DFT results

formula & space group & case & functional & longest P bond length in the first coordination shell [Å] & out-of-plane strain normal to (001) [%] \\
\hline
InAlPAs & Pmm2 & +3% biaxial strain parallel to (001) & r2SCAN & 2.577 & -3.230 \\